Simulation summary

Compound  Space group  Case  Functional  Result
cubic Y4RhAl  F-43m, #216  neutral yttrium vacancy (V_Y), at (0.31, 0, 0), Wyckoff 24f, μ_Y at the Y-rich limit  r2SCAN  unrelaxed formation energy E_f 2.09 eV
orthorhombic La2ScTaO7  Imma, #74  neutral oxygen vacancy (V_O), Wyckoff 16j, x = 0.19, y = 0.04, z = 0.62, oxygen-rich growth  r2SCAN  unrelaxed formation energy E_f 7.00 eV; change in net magnetic moment 0.0 μ_B